Formula; Space group; Theory; Result
Ni2HoGe2; I4/mmm; r2SCAN; "modulus of the germanium nuclear quadrupole coupling e²Qq/h 35.1 MHz; highest pure quadrupole resonance frequency of germanium 5.86 MHz"
La2Mg6Ga3; P-62m; r2SCAN; "Ga 4p orbital occupancy per atom 3.2; mean energy of the filled gallium 4p states measured from the Fermi level -1.59 eV"